SrVF6 (space group R-3m, No. 166) by r2SCAN → lowest optical phonon frequency at Γ (imaginary shown as negative) -638.5 1/cm
Sr3Sn2O7 (space group Cmmm), on the lattice of Ba3Sn2O7 by r2SCAN → lowest optical phonon frequency at Γ (imaginary shown as negative) -35.83 1/cm, relative permittivity ε_r (electronic contribution, averaged over directions) 3.665, n_avg (long-wavelength limit, mean over directions) 1.914
CaSnAs2O8 (space group C2/m, No. 12), on the lattice of CaSnP2O8 by PBEsol → lowest optical phonon frequency at Γ (imaginary shown as negative) -81.21 1/cm
ScAlSn (space group Cmcm) by PBEsol → lowest optical phonon frequency at Γ (imaginary shown as negative) 70.91 1/cm, electron-phonon coupling constant λ 0.412, 300 K electron mean free path 6.775 nm